RbTl2VBr8 (P2/m) by r²SCAN+rVV10 => volume of the unit cell 384.8 Å³, number of formula units Z 1, volume per atom 32.07 Å³
YCoSi (P4/nmm) by HSE06 hybrid DFT (remark: doubtful: it relaxed to a cell whose proportions differ from the given one's by over 8%) => volume of the unit cell (Z = 2) 110.4 Å³